Simulation summary

According to r2SCAN, copper indium oxide (CuInO2) (I-42d) has an E above hull of 306 meV atom⁻¹, an E_coh of 4.04 eV per atom, a total DOS at the Fermi energy of 0.40 per eV per atom, an unenhanced Sommerfeld coefficient γ of 3.80 mJ/(mol K²) and a volumetric mass density of 6.32 g/cm^3.

At the r2SCAN level, Rb2Sc(IO3)6 (R-3) shows an E above hull of 29 meV atom⁻¹, an E_coh of 3.24 eV per atom, a total DOS at the Fermi energy of 0.35 per eV per atom, an unenhanced Sommerfeld coefficient γ of 22.4 mJ/(mol K²), a volumetric mass density of 4.71 g/cm^3 and a formation enthalpy with spin-orbit coupling of -0.851 eV per atom.

According to r2SCAN, Mg2Ag3Au4 (C2/m) has an E above hull of 14 meV atom⁻¹, an E_coh of 3.17 eV per atom, a total DOS at the Fermi energy of 0.24 per eV per atom, an unenhanced Sommerfeld coefficient γ of 5.04 mJ/(mol K²), a volumetric mass density of 12.36 g/cm^3 and a formation enthalpy with spin-orbit coupling of -0.313 eV per atom.

According to r2SCAN, Cs₂SrNpO₆ (Fm-3m) has an E above hull of 95 meV atom⁻¹, an E_coh of 4.90 eV per atom, a total DOS at the Fermi energy of 1.06 per eV per atom, an unenhanced Sommerfeld coefficient γ of 25.1 mJ/(mol K²), a volumetric mass density of 6.17 g/cm^3 and a formation enthalpy with spin-orbit coupling of -2.515 eV per atom.

At the r2SCAN level, Hf₃Co₄Zn (R-3m) shows an E above hull of 6 meV atom⁻¹, an E_coh of 5.26 eV per atom, a total DOS at the Fermi energy of 0.33 per eV per atom, an unenhanced Sommerfeld coefficient γ of 6.32 mJ/(mol K²), a volumetric mass density of 11.87 g/cm^3 and a formation enthalpy with spin-orbit coupling of -0.334 eV per atom.

According to r2SCAN, Mg3InGa8 (P3m1) has an E above hull of 125 meV atom⁻¹, an E_coh of 2.52 eV per atom, a total DOS at the Fermi energy of 0.36 per eV per atom, an unenhanced Sommerfeld coefficient γ of 10.2 mJ/(mol K²) and a volumetric mass density of 5.40 g/cm^3.

According to r2SCAN, Ti₃Pd₅ (P4/mmm) has an E above hull of 0.0 meV atom⁻¹, an E_coh of 4.95 eV per atom, a total DOS at the Fermi energy of 0.57 per eV per atom, an unenhanced Sommerfeld coefficient γ of 10.72 mJ/(mol K²) and a volumetric mass density of 9.13 g/cm^3.

According to r2SCAN, Pd₄Au₅Ga (C2/m) has an E above hull of 30 meV atom⁻¹, an E_coh of 3.87 eV per atom, a total DOS at the Fermi energy of 0.28 per eV per atom, an unenhanced Sommerfeld coefficient γ of 6.5 mJ/(mol K²), a volumetric mass density of 15.18 g/cm^3 and a formation enthalpy with spin-orbit coupling of -0.237 eV per atom.

At the r2SCAN level, Ni₆Cu₂Ga (P4₂/mnm) shows an E above hull of 58 meV atom⁻¹, an E_coh of 4.35 eV per atom, a total DOS at the Fermi energy of 0.86 per eV per atom, an unenhanced Sommerfeld coefficient γ of 18.36 mJ/(mol K²) and a volumetric mass density of 9.26 g/cm^3.

According to r2SCAN, Au₂ZrSn (P4/mmm) has an E above hull of 92 meV atom⁻¹, an E_coh of 4.36 eV per atom, a total DOS at the Fermi energy of 0.56 per eV per atom, an unenhanced Sommerfeld coefficient γ of 5.28 mJ/(mol K²), a volumetric mass density of 12.73 g/cm^3 and a formation enthalpy with spin-orbit coupling of -0.421 eV per atom.

At the r2SCAN+rVV10 level, LaY2Se3 (P-3m1) shows an E above hull of 0.0 meV atom⁻¹, an E_coh of 5.63 eV per atom, a total DOS at the Fermi energy of 0.53 per eV per atom, an unenhanced Sommerfeld coefficient γ of 7.44 mJ/(mol K²) and a volumetric mass density of 6.12 g/cm^3.

At the r2SCAN+rVV10 level, K₄Ac₃PaSe₈ (R-3m) shows an E above hull of 30 meV atom⁻¹, an E_coh of 4.67 eV per atom, a total DOS at the Fermi energy of 0.26 per eV per atom, an unenhanced Sommerfeld coefficient γ of 9.9 mJ/(mol K²), a volumetric mass density of 5.36 g/cm^3 and a formation enthalpy with spin-orbit coupling of -1.932 eV per atom.